compound & space group & case & functional & result \\
\hline
SrAlTaO5 & C2/c & at 300 K & r²SCAN & 3rd-order/2nd-order force ratio in percent for thermal displacements with classical statistics 15; percentage contribution of four-phonon processes to the scattering of heat-carrying phonons 9; percentage contribution of tunneling to thermal conductivity 9 \\
SrAl2S4 & Fddd & at 600 K & r²SCAN & 3rd-order/2nd-order force ratio in percent for thermal displacements with classical statistics 23; percentage contribution of four-phonon processes to the scattering of heat-carrying phonons 10; percentage contribution of tunneling to thermal conductivity 27 \\
BaLa2ZnS5 & I4/mcm & at 300 K & r²SCAN & 3rd-order/2nd-order force ratio in percent for thermal displacements with classical statistics 18; percentage contribution of four-phonon processes to the scattering of heat-carrying phonons 10; percentage contribution of tunneling to thermal conductivity 18 \\
RuFeHfGe & F4̄3m, #216 & temp. 300 K & r²SCAN & 3rd-order/2nd-order force ratio in percent for thermal displacements with classical statistics 10; percentage contribution of four-phonon processes to the scattering of heat-carrying phonons 5; percentage contribution of tunneling to thermal conductivity 1 \\
Zn₃MgS₄ & Pm, #6 & temp. 300 K & r²SCAN & 3rd-order/2nd-order force ratio in percent for thermal displacements with classical statistics 21; percentage contribution of four-phonon processes to the scattering of heat-carrying phonons 10; percentage contribution of tunneling to thermal conductivity 1 \\
Al₂Zn₃Se₆ & R3, #146 & temp. 300 K & r²SCAN & 3rd-order/2nd-order force ratio in percent for thermal displacements with classical statistics 19; percentage contribution of four-phonon processes to the scattering of heat-carrying phonons 8; percentage contribution of tunneling to thermal conductivity 1 \\
NaYRuH6 & F-43m & at 600 K & r²SCAN & 3rd-order/2nd-order force ratio in percent for thermal displacements with classical statistics 26 \\
MgI₂O₆ & P2₁, #4 & temp. 600 K & r²SCAN & 3rd-order/2nd-order force ratio in percent for thermal displacements with classical statistics 23; percentage contribution of four-phonon processes to the scattering of heat-carrying phonons 15; percentage contribution of tunneling to thermal conductivity 31 \\
ScLiP₂O₇ & P2₁, #4 & temp. 600 K & r²SCAN & 3rd-order/2nd-order force ratio in percent for thermal displacements with classical statistics 19; percentage contribution of four-phonon processes to the scattering of heat-carrying phonons 31; percentage contribution of tunneling to thermal conductivity 36 \\
SbSiSe3 & R-3 & at 300 K & r2SCAN+rVV10 & 3rd-order/2nd-order force ratio in percent for thermal displacements with classical statistics 17; percentage contribution of four-phonon processes to the scattering of heat-carrying phonons 11; percentage contribution of tunneling to thermal conductivity 12 \\
Hf₃N₄ & C2/m, #12 & temp. 300 K & r²SCAN & 3rd-order/2nd-order force ratio in percent for thermal displacements with classical statistics 12; percentage contribution of four-phonon processes to the scattering of heat-carrying phonons 6; percentage contribution of tunneling to thermal conductivity 2 \\
ZnBa₂Si₂S₇ & C2/c, #15 & temp. 300 K & r2SCAN+rVV10 & 3rd-order/2nd-order force ratio in percent for thermal displacements with classical statistics 18; percentage contribution of four-phonon processes to the scattering of heat-carrying phonons 6; percentage contribution of tunneling to thermal conductivity 8 \\
IrAuS₂ & R3̄m, #166 & temp. 300 K & r²SCAN & 3rd-order/2nd-order force ratio in percent for thermal displacements with classical statistics 13; percentage contribution of four-phonon processes to the scattering of heat-carrying phonons 15; percentage contribution of tunneling to thermal conductivity 0.00 \\
CdMgS₂ & Cm, #8 & temp. 300 K & r²SCAN & 3rd-order/2nd-order force ratio in percent for thermal displacements with classical statistics 22; percentage contribution of four-phonon processes to the scattering of heat-carrying phonons 14; percentage contribution of tunneling to thermal conductivity 1 \\
Zn₃P₂S₈ & P4̄n2, #118 & temp. 300 K & r²SCAN & 3rd-order/2nd-order force ratio in percent for thermal displacements with classical statistics 16; percentage contribution of four-phonon processes to the scattering of heat-carrying phonons 11; percentage contribution of tunneling to thermal conductivity 4 \\
Ba₂SrB₂O₆ & C2/m, #12 & temp. 300 K & r²SCAN & 3rd-order/2nd-order force ratio in percent for thermal displacements with classical statistics 14; percentage contribution of four-phonon processes to the scattering of heat-carrying phonons 13; percentage contribution of tunneling to thermal conductivity 14 \\